Computed values

At the HSE06 level, AgBrCl6Ru (space group P1) shows a calculated Eg^dir of 1.34 eV. At the HSE06 level, Cu2Na2PuSe4 (space group C2/m) shows a calculated Eg^dir of 0.55 eV.